Computed values

HSE06+SOC gives hole transport in hexagonal BaH₂ a highest power factor over relaxation time (300 K) of 5.3 ×10¹⁰ W/(m K² s), a highest power factor over relaxation time (600 K) of 13 ×10¹⁰ W/(m K² s) and a highest power factor over relaxation time (900 K) of 21 ×10¹⁰ W/(m K² s). r2SCAN+SOC predicts that electron carriers in Li₂NbO₃ (lithium niobium oxide) (C2/m) (remark: The undoped crystal's own electrons and holes change the coefficient by 10 μV/K or more up to 10¹⁸ per cm³ at 600 K and up to 10¹⁹ at 900 K, and the second set's often at heavier doping and lower temperature too. Those values hang on the gap, and on giving electrons and holes the same relaxation time. r2SCAN usually makes a gap too narrow. HSE06 gives these bands a gap of 1.64 eV) has a highest power factor over relaxation time (300 K) of 11 ×10¹⁰ W/(m K² s), a highest power factor over relaxation time (600 K) of 21 ×10¹⁰ W/(m K² s) and a highest power factor over relaxation time (900 K) of 26 ×10¹⁰ W/(m K² s). r2SCAN+SOC gives electron carriers in Ag₂HgSnTeS₃ (Cm) (remark: The undoped crystal's own electrons and holes change the coefficient by 10 μV/K or more up to 10¹⁸ per cm³ at 300 K, up to 10¹⁹ at 600 K and up to 10¹⁹ at 900 K, and the second set's often at heavier doping and lower temperature too. Those values hang on the gap, and on giving electrons and holes the same relaxation time. r2SCAN usually makes a gap too narrow. HSE06 gives these bands a gap of 0.66 eV) a highest power factor over relaxation time (with a coefficient of at least 100 microvolt per K, 600 K) of 2.6 ×10¹⁰ W/(m K² s) and a highest power factor over relaxation time (with a coefficient of at least 100 microvolt per K, 900 K) of 5.4 ×10¹⁰ W/(m K² s). HSE06+SOC predicts that holes in Sb2Se2S (R-3m) has a highest power factor over relaxation time (300 K) of 19 ×10¹⁰ W/(m K² s) and a highest power factor over relaxation time (600 K) of 46 ×10¹⁰ W/(m K² s). r2SCAN+SOC predicts that hole transport in LiBaPO₄ (P31c) has a highest power factor over relaxation time (300 K) of 13 ×10¹⁰ W/(m K² s) and a highest power factor over relaxation time (600 K) of 21 ×10¹⁰ W/(m K² s). HSE06+SOC gives electrons in In2GeS (I-42d) a highest power factor over relaxation time (300 K) of 0.90 ×10¹⁰ W/(m K² s), a highest power factor over relaxation time (600 K) of 2.5 ×10¹⁰ W/(m K² s) and a highest power factor over relaxation time (900 K) of 4.6 ×10¹⁰ W/(m K² s). HSE06+SOC gives electron carriers in Zn₃BeS₄ (zinc beryllium sulfide) (R3m) a highest power factor over relaxation time (with a coefficient of at least 100 microvolt per K, 300 K) of 2.0 ×10¹⁰ W/(m K² s) and a highest power factor over relaxation time (with a coefficient of at least 100 microvolt per K, 600 K) of 23 ×10¹⁰ W/(m K² s). HSE06+SOC predicts that hole transport in RhSb₂ (rhodium antimonide) (P2₁/c) has a highest power factor over relaxation time (300 K) of 13 ×10¹⁰ W/(m K² s), a highest power factor over relaxation time (600 K) of 43 ×10¹⁰ W/(m K² s) and a highest power factor over relaxation time (900 K) of 74 ×10¹⁰ W/(m K² s). r2SCAN+SOC gives electrons in TeSe2 (P21) (remark: The undoped crystal's own electrons and holes change the coefficient by 10 μV/K or more up to 10¹⁹ per cm³ at 900 K, and the second set's often at heavier doping and lower temperature too. Those values hang on the gap, and on giving electrons and holes the same relaxation time. r2SCAN usually makes a gap too narrow. HSE06 gives these bands a gap of 1.25 eV) a highest power factor over relaxation time (with a coefficient of at least 100 microvolt per K, 300 K) of 14 ×10¹⁰ W/(m K² s). HSE06+SOC gives holes in K3Nb3O6(BO3)2 (P31m) a highest power factor over relaxation time (300 K) of 14 ×10¹⁰ W/(m K² s), a highest power factor over relaxation time (600 K) of 26 ×10¹⁰ W/(m K² s) and a highest power factor over relaxation time (900 K) of 33 ×10¹⁰ W/(m K² s). r2SCAN+SOC predicts that hole transport in Ba₂YScS₅ (barium yttrium scandium sulfide) (Cmc2₁) has a highest power factor over relaxation time (300 K) of 3.7 ×10¹⁰ W/(m K² s), a highest power factor over relaxation time (600 K) of 7.8 ×10¹⁰ W/(m K² s) and a highest power factor over relaxation time (900 K) of 11 ×10¹⁰ W/(m K² s). r2SCAN+SOC gives electron carriers in AgTiVO₅ (silver titanium vanadium oxide) (C2/c) a highest power factor over relaxation time (300 K) of 7.9 ×10¹⁰ W/(m K² s), a highest power factor over relaxation time (600 K) of 20 ×10¹⁰ W/(m K² s) and a highest power factor over relaxation time (900 K) of 28 ×10¹⁰ W/(m K² s). r2SCAN+SOC gives hole transport in Sr₃In₂P₄ (strontium indium phosphide) (Pnnm) (remark: The undoped crystal's own electrons and holes change the coefficient by 10 μV/K or more up to 10¹⁸ per cm³ at 900 K, and the second set's often at heavier doping and lower temperature too. Those values hang on the gap, and on giving electrons and holes the same relaxation time. r2SCAN usually makes a gap too narrow. HSE06 gives these bands a gap of 1.33 eV) a highest power factor over relaxation time (300 K) of 6.0 ×10¹⁰ W/(m K² s), a highest power factor over relaxation time (600 K) of 17 ×10¹⁰ W/(m K² s) and a highest power factor over relaxation time (900 K) of 29 ×10¹⁰ W/(m K² s). r2SCAN+SOC gives electron carriers in Ba₃SrBi₂O₉ (barium strontium bismuth oxide) (P3̄m1) (remark: The undoped crystal's own electrons and holes change the coefficient by 10 μV/K or more up to 10¹⁹ per cm³ at 900 K, and the second set's often at heavier doping and lower temperature too. Those values hang on the gap, and on giving electrons and holes the same relaxation time. r2SCAN usually makes a gap too narrow) a highest power factor over relaxation time (300 K) of 2.1 ×10¹⁰ W/(m K² s), a highest power factor over relaxation time (600 K) of 5.7 ×10¹⁰ W/(m K² s) and a highest power factor over relaxation time (900 K) of 10 ×10¹⁰ W/(m K² s). r2SCAN+SOC gives hole transport in AgCuHgSnS₄ (I4̄) (remark: The undoped crystal's own electrons and holes change the coefficient by 10 μV/K or more up to 10¹⁹ per cm³ at 300 K, up to 10²⁰ at 600 K and up to 10²⁰ at 900 K, and the second set's often at heavier doping and lower temperature too. Those values, of which some even have their sign reversed, hang on the gap, and on giving electrons and holes the same relaxation time. r2SCAN usually makes a gap too narrow. HSE06 gives these bands a gap of 0.72 eV) a highest power factor over relaxation time (300 K) of 15 ×10¹⁰ W/(m K² s), a highest power factor over relaxation time (600 K) of 41 ×10¹⁰ W/(m K² s) and a highest power factor over relaxation time (900 K) of 59 ×10¹⁰ W/(m K² s). r2SCAN+SOC predicts that holes in LaBiO4 (P21/c) (remark: The undoped crystal's own electrons and holes change the coefficient by 10 μV/K or more up to 10¹⁸ per cm³ at 900 K, and the second set's often at heavier doping and lower temperature too. Those values hang on the gap, and on giving electrons and holes the same relaxation time. r2SCAN usually makes a gap too narrow. HSE06 gives these bands a gap of 2.23 eV) has a highest power factor over relaxation time (300 K) of 7.5 ×10¹⁰ W/(m K² s), a highest power factor over relaxation time (600 K) of 10 ×10¹⁰ W/(m K² s) and a highest power factor over relaxation time (900 K) of 11 ×10¹⁰ W/(m K² s). HSE06+SOC gives electron carriers in SnGe₄O₉ (C2) a highest power factor over relaxation time (300 K) of 19 ×10¹⁰ W/(m K² s), a highest power factor over relaxation time (600 K) of 37 ×10¹⁰ W/(m K² s) and a highest power factor over relaxation time (900 K) of 42 ×10¹⁰ W/(m K² s). r2SCAN+SOC predicts that electron carriers in Ba₃Ti₂O₇ (barium titanium oxide) (I4/mmm) has a highest power factor over relaxation time (300 K) of 9.1 ×10¹⁰ W/(m K² s), a highest power factor over relaxation time (600 K) of 20 ×10¹⁰ W/(m K² s) and a highest power factor over relaxation time (900 K) of 29 ×10¹⁰ W/(m K² s). r2SCAN+SOC predicts that hole transport in SrNbVO₆ (strontium niobium vanadium oxide) (P3) has a highest power factor over relaxation time (300 K) of 28 ×10¹⁰ W/(m K² s), a highest power factor over relaxation time (600 K) of 30 ×10¹⁰ W/(m K² s) and a highest power factor over relaxation time (900 K) of 28 ×10¹⁰ W/(m K² s). HSE06+SOC predicts that electron carriers in NbO₂ (niobium oxide) (P2₁/c) has a highest power factor over relaxation time (300 K) of 12 ×10¹⁰ W/(m K² s), a highest power factor over relaxation time (600 K) of 38 ×10¹⁰ W/(m K² s) and a highest power factor over relaxation time (900 K) of 67 ×10¹⁰ W/(m K² s). r2SCAN+SOC gives electrons in Sr3W2O9 (R-3c) (remark: The electrons are so heavy that they may hop rather than move in bands, which the calculation assumes) a highest power factor over relaxation time (300 K) of 9.5 ×10¹⁰ W/(m K² s), a highest power factor over relaxation time (600 K) of 9.9 ×10¹⁰ W/(m K² s) and a highest power factor over relaxation time (900 K) of 9.9 ×10¹⁰ W/(m K² s). HSE06+SOC gives hole transport in Mg₂OsH₆ (magnesium osmium hydride) (Fm3̄m) (remark: The holes are so heavy that they may hop rather than move in bands, which the calculation assumes) a highest power factor over relaxation time (300 K) of 22 ×10¹⁰ W/(m K² s), a highest power factor over relaxation time (600 K) of 33 ×10¹⁰ W/(m K² s) and a highest power factor over relaxation time (900 K) of 37 ×10¹⁰ W/(m K² s). r2SCAN+SOC predicts that electron carriers in CdZn₄Te₄Se (Imm2) has a highest power factor over relaxation time (with a coefficient of at least 100 microvolt per K, 600 K) of 3.5 ×10¹⁰ W/(m K² s) and a highest power factor over relaxation time (with a coefficient of at least 100 microvolt per K, 900 K) of 7.4 ×10¹⁰ W/(m K² s). HSE06+SOC predicts that electron carriers in GaTiSbO₆ (P4₂nm) has a highest power factor over relaxation time (600 K) of 16 ×10¹⁰ W/(m K² s) and a highest power factor over relaxation time (900 K) of 28 ×10¹⁰ W/(m K² s).